CHfNZr in Pmn2<sub>1</sub>, orthorhombic by PBE => unit cell volume 99.33 Å³, number of formula units Z 2
Cr<sub>3</sub>GeN in P-42<sub>1</sub>m, tetragonal by PET-MAD-S 1.6 (machine-learned potential) => unit cell volume 109.4 Å³, number of formula units Z 2
AgPtSr in P2<sub>1</sub>/c, monoclinic by r2SCAN => unit cell volume (Z = 4) 283.4 Å³
CdCl<sub>2</sub> (cadmium dichloride) in R-3m, rhombohedral by rev-vdW-DF2 => unit cell volume (hexagonal axes, 9 atoms) 225.3 Å³, volume per atom 25.03 Å³
Cu<sub>3</sub>SSe<sub>2</sub> in Cmcm, orthorhombic by MACE-MPA-0 (machine-learned potential) => unit cell volume (Z = 4) 458.5 Å³, volume per atom 19.11 Å³
cubic double perovskite barium zinc tungstate by PET-OMAD-S+D3(BJ) (machine-learned potential) => unit cell volume 519.3 Å³, number of atoms in the cell 40
Li8GeO6 in R-3 by SevenNet-0+D3(BJ) (machine-learned potential) => unit cell volume (hexagonal axes, Z = 3) 357.2 Å³
thortveitite-type scandium digermanate by PET-MAD-S 1.6 (machine-learned potential) => unit cell volume 274.4 Å³, number of atoms in the cell 22
LaS<sub>2</sub>U in P4/nmm, tetragonal by r2SCAN => unit cell volume 190.8 Å³, number of atoms in the cell 8
CuMoTi in P4/nmm, tetragonal by HSE06 => unit cell volume (Z = 2) 86.92 Å³
InO<sub>8</sub>Sc<sub>4</sub>Tl<sub>3</sub> in Pm, monoclinic by r2SCAN => unit cell volume 284.4 Å³, number of formula units Z 1
Cu<sub>3</sub>S<sub>6</sub>Sc<sub>2</sub>Y in Pnma, orthorhombic by r2SCAN => unit cell volume 912.0 Å³, number of atoms in the cell 48, volume per atom 19.00 Å³
CdHgSeTe in R3m, rhombohedral by PBEsol => unit cell volume (hexagonal axes, 12 atoms) 297.9 Å³, volume per atom 24.82 Å³
In in I4/mmm by SCAN => unit cell volume (2 atoms) 52.31 Å³
CdO<sub>6</sub>Sn<sub>5</sub> in Cmm2, orthorhombic by rev-vdW-DF2 => unit cell volume (Z = 2) 416.4 Å³
M'-lutetium orthotantalate in P2/c, monoclinic by r2SCAN => unit cell volume (12 atoms) 142.7 Å³
Mg<sub>4</sub>O<sub>8</sub>SnZr in P2/m, monoclinic by PBEsol => unit cell volume 157.9 Å³, number of atoms in the cell 14
ordered ZnSe<sub>0.5</sub>Te<sub>0.5</sub> in R3m, rhombohedral by PET-OMAD-S (machine-learned potential) => unit cell volume (hexagonal axes) 302.0 Å³, number of atoms in the cell 12, volume per atom 25.16 Å³
CuAgAl2O4 in I-4 by r2SCAN+D3(BJ)-ATM => unit cell volume (16 atoms) 187.3 Å³
beta-copper monoiodide in P-3m1, trigonal by r2SCAN+D3(BJ) => unit cell volume (Z = 2) 104.5 Å³
SrCa2Au3 in P4/mmm by MACE-MPA-0 (machine-learned potential) => unit cell volume (6 atoms) 153.8 Å³
Ca2Au3In4Si2 in Cmmm by r2SCAN => unit cell volume 500.7 Å³, number of atoms in the cell 22
CoGeSc in P-62m, hexagonal by r2SCAN => unit cell volume (Z = 3) 140.5 Å³
CsCl-type caesium iodide by MACE-MPA-0 (a learned potential that was trained on PBE), at its own relaxed structure and not DFT's => unit cell volume 102.2 Å³, number of formula units Z 1
LiPtIn2 in Fm-3m by PBE => unit cell volume 289.3 Å³, number of atoms in the cell 16, volume per atom 18.08 Å³
Ti2Pt2GaSb in I-42d by PET-OMat-S (machine-learned potential) => unit cell volume 458.5 Å³, number of atoms in the cell 24
Sr2Sn in Pnma by PBEsol => unit cell volume 439.4 Å³, number of formula units Z 4
rhombohedral dibismuth triselenide by OFR2 => unit cell volume (hexagonal axes) 430.4 Å³, number of atoms in the cell 15
Gd<sub>2</sub>Zn<sub>17</sub> in R-3m, rhombohedral by SevenNet-0 (machine-learned potential) => unit cell volume (hexagonal axes) 927.6 Å³, number of formula units Z 3
BiOS in I4/mmm, tetragonal by MACE-MPA-0 (machine-learned potential) => unit cell volume (Z = 4) 227.9 Å³
CN<sub>4</sub>Sn<sub>2</sub> in Aea2, orthorhombic by PBEsol => unit cell volume (28 atoms) 526.9 Å³
CoRh2Zn in I-4m2 by r2SCAN => unit cell volume 105.5 Å³, number of formula units Z 2